Calculated properties

According to r²SCAN + spin-orbit coupling, free carriers (electrons) in ordered BaSe₀.₂₅S₀.₇₅ in No. 65 has a thermopower S with 1e+18 carriers/cm³ at 900 K of -645 μV/K, a thermopower S with 1e+19 carriers/cm³ at 900 K of -447 μV/K, a thermopower S with 1e+20 carriers/cm³ at 900 K of -254 μV/K and a thermopower S with 1e+21 carriers/cm³ at 900 K of -94 μV/K.
According to r2SCAN, Y₅BiP₄ in No. 166 has an electric field gradient Vzz at Bi of -23.3 ×10²¹ V/m², a Bi-site field-gradient asymmetry parameter of 0.00, an absolute value of eQV_zz/h at the bismuth nucleus of 238 MHz and a highest ν_NQR(Bi) of 39.7 MHz.
Measurements on Ta2O5 (phase not stated) find a refractive index of 2.24 (single crystal, at 514.5 nm) and an electronic permittivity of 4.84 (refractive index squared). According to r²SCAN shifted to the HSE06 gap, Ta₂O₅ in No. 51 has a n∞ of 2.20, an ε∞ of 4.85, an optical constant n at 589 nm of 2.27, a double refraction at long wavelengths of 0.315, a birefringence Δn at 589 nm of 0.368 and a Vd of 24.
According to r2SCAN, Na3Sr2TaO6 in C2/m (at 600 K) has a phonon frequency below which 50% of the heat is carried of 48 cm⁻¹ and a phonon frequency below which 90% of the heat is carried of 163 cm⁻¹.
At the r2SCAN level, KZn(BH₄)₃ in No. 146 shows a potassium phonon band centre of 78 cm⁻¹, a zinc phonon band centre of 124 cm⁻¹, a boron phonon band centre of 553 cm⁻¹ and a hydrogen phonon band centre of 1295 cm⁻¹.
According to r²SCAN+rVV10 with HSE06 band edges, a vacancy on the phosphorus sublattice (V_P) in AgBiP₂Se₆ in No. 148 (site 6c at 0 0 0.22, in the growth that favours it most) (remark: further charges may be stable) has a formation energy E_f of the defect with charge +1 for a Fermi level at the top of the valence band of 0.59 eV, a formation energy E_f of the defect with charge 0 for a Fermi level at the top of the valence band of 1.54 eV, a formation energy E_f of the defect with charge -1 for a Fermi level at the top of the valence band of 2.44 eV, a formation energy E_f of the defect with charge -2 for a Fermi level at the top of the valence band of 4.01 eV and a formation energy E_f of the defect with charge -3 for a Fermi level at the top of the valence band of 5.17 eV.
According to r²SCAN + spin-orbit coupling, Cd₂SnGeAs₄ in No. 82 (remark: The undoped crystal's own electrons and holes change the coefficient by 10 μV/K or more up to 10¹⁸ per cm³ at 300 K, up to 10¹⁹ at 600 K and up to 10²⁰ at 900 K, and the second set's often at heavier doping and lower temperature too. Those values, of which some even have their sign reversed, hang on the gap, and on giving electrons and holes the same relaxation time. r2SCAN usually makes a gap too narrow. HSE06 gives these bands a gap of 0.39 eV) has an intrinsic conductivity normalised by the relaxation time τ at 300 K of 0.23 ×10¹⁸ per Ω m s, an intrinsic conductivity normalised by the relaxation time τ at 600 K of 0.78 ×10¹⁸ per Ω m s and an intrinsic conductivity normalised by the relaxation time τ at 900 K of 1.6 ×10¹⁸ per Ω m s.
At the r2SCAN level, CoRhPd in No. 63 shows a formation energy from the elements of 0.0 eV per atom.